tetragonal HfSnTe4 (I-4) by PBEsol → density 6.203 g/cm^3, mean nearest-neighbor separation 2.735 Å, cell length a 6.099 Å, c-axis length 11.62 Å, average distance from the Te site to its 2 nearest neighbors 2.759 Å